Calculated properties

- NaPbYF6 (P42nm): DFT (r2SCAN) electron density of states mass 4.0 m_e, effective density of conduction states at 300 K 2e+20 per cm³, distance to the next conduction band 0.00 eV, hole mass 3.3 m_e, hole density of states mass 12 m_e, effective density of valence states at 300 K 1e+21 per cm³
- C10H12MoO2S4 (No. 2): hybrid DFT (HSE06) computed band gap 1.7 eV
- Pm-3m HoTl(110) on Fm-3m CaF2(111), fit 4: r2SCAN+rVV10 with HSE06 band edges (remark: this method failed a lab check: a barrier's change between two metals on one substrate; 4f levels left out) electron barrier 2.25 eV, hole barrier 7.24 eV
- ScSb2Se2S2Br (No. 12), uniaxial strain ∥ [010]: +2%: rVV10 volume 26 Å³/atom
- germanium carbide (No. 166): r2SCAN+rVV10 net magnetic moment 0.0 μB/atom
- RuTa2O7F (Cmmm): DFT (r2SCAN) mean field temperature 748 K, Curie Weiss temperature -563 K, magnon bandwidth 190 meV, fastest magnon speed 110 km/s, slowest magnon speed 3.3 km/s
- In3AsS3 (No. 8), at T = 300 K: r2SCAN+rVV10 lattice thermal conductivity within one 100 nm grain (a) 1.5 W/(m K), lattice thermal conductivity within one 100 nm grain (b) 2.7 W/(m K), lattice thermal conductivity within one 100 nm grain (c) 1.1 W/(m K)
- Ba3BiTe2O9 (P-3m1): DFT (r2SCAN) field gradient Vzz (Bi) 10.2 ×10²¹ V/m², field gradient's asymmetry (Bi) 0.00, quadrupole coupling size (Bi) 104 MHz, highest NQR line (Bi) 17.4 MHz, field gradient Vzz (Te) -5.12 ×10²¹ V/m², field gradient's asymmetry (Te) 0.00